cesium rhodium oxide Cs4RhO4 [I4/m], (100) surface, 12.9 Å film by r²SCAN+D3(BJ) (remark: not the ground state) -> largest on-site spin moment 1.468 μ_B
lithium thallium manganese chloride LiTl3Mn2Cl9 [P-3m1] by r²SCAN+U -> ΔE_f -1.4 eV atom⁻¹
thallium cerium sulfide TlCe4S8 [C2/m] by r²SCAN+rVV10 -> EFG V_zz (Tl) -10.7 ×10²¹ V/m², asymmetry parameter η of the Tl EFG tensor 0.13
C10H6CoN6NaO8 [P-1] by r²SCAN with spin–orbit coupling -> spin-splitting energy ΔE (VB) 0.00 meV, linear-in-k valence-band spin-splitting parameter 0.00 eV Å, conduction-band spin splitting 0.00 meV, k-linear conduction-band spin-splitting coefficient 0.00 eV Å
C19H17N [P21] by r²SCAN+rVV10 -> energy spacing of the two uppermost valence bands 0.03 eV
rhombohedral KDyS2 (10-14) grown on trigonal SiO2 (10-10) by r²SCAN+rVV10 -> shortest interatomic distance across the interface 2.06 angstrom
C12H7N2O7Pr [Cc] by r²SCAN+rVV10 shifted to the HSE06 gap -> RI (long-wavelength limit) 1.93, high-frequency relative permittivity 3.73, index of refraction at 589 nm 2.05, long-wavelength Δn 0.505, birefringence Δn at 589 nm 0.657, Abbe number (ν_d) 8.1
SrTeO3·H2O [P21/c], (100) surface, ending in H over O, from the bulk band edges by r²SCAN+rVV10 -> surface IP 6.5 eV
α-hafnium, (10-10) surface, top layer Hf, then Hf by r2SCAN -> E_surf 2.1 J/m²
lanthanum aluminum oxide LaAl3O6 [C2/c], (10-1) surface, top layer Al, then 2 O, from the bulk band edges by HSE06 -> surface electron affinity χ 2.1 eV
yttrium hafnium platinum silicide Y2HfPt3Si4 [P-4m2] by r2SCAN -> ε″ (interband, 3 eV) 12, ε″ (interband, 5 eV) 8.2
C7H7ClCuN [P2_1/c] by r²SCAN+rVV10 -> hole mass m_h at 17 degrees from [101] 5.8 m0, hole effective mass along b 7.0 m0, effective mass of holes in the [10−1] direction 21 m0
Al2Te3 (aluminum telluride) [P2_1/m] by r²SCAN+rVV10 -> crystallographic density D_x 4.41 g/cm³, atomisation energy per atom 3.51 eV atom⁻¹; vs lab value: Al2Te3 (hexagonal): density 4.5 g/cm³ (298 K); Al2Te3 (phase not stated): cohesive energy 3.36 eV per atom (heats of formation)
Cd3BeSe2Te2 [Pmm2] by HSE12s (remark: without LO-TO splitting) -> ω_max(Γ) 448 cm^-1
intermetallic NiAuAl [P4/nmm] by r²SCAN+rVV10 -> mean atomic volume 14 Å³/atom
lutetium cadmium nitride Lu3CdN [Pm-3m] by r2SCAN -> mean atomic volume 20 Å³/atom
In3AlP4 [R-3m] by OFR2 (remark: doubtful) -> DOS near E_F (about ±0.2 eV) 0.478 states/eV per atom
UCePo4 [Imm2] by r²SCAN+rVV10 -> magnitude of the Ce spin magnetic moment with spin-orbit coupling 1.04 μ_B, magnitude of the U spin magnetic moment with spin-orbit coupling 2.42 μ_B
Ba3Ti2VO9 [C2/m] by r²SCAN+U -> electron effective mass 1.00 m0
Zn3O(SO4)2 (zinc oxysulfate) [Cmcm] by r2SCAN -> c-axis hole effective mass 1.7 m0, hole effective mass along a 2.3 m0, hole effective mass along b 6.0 m0
6H-cesium nickel fluoride [P6_3/mmc] by HSE06 -> theoretical minimum direct band gap 6.15 eV
KCoRhCl6 [C2] by HSE06 -> maximum magnitude of the atomic-sphere moment μ(Co) 2.69 μ_B
ordered GdOI0.5Cl0.5 [P4mm] by HSE06 -> theoretical electronic band gap 4.6 eV
tungsten vanadium oxide WVO4 [Pbcn] by r2SCAN (remark: not the ground state) -> DOS near E_F (about ±0.4 eV) 0.376 states/eV per atom, spin polarisation in the vicinity of the Fermi level 59.96 %, largest on-site spin moment 1.817 μ_B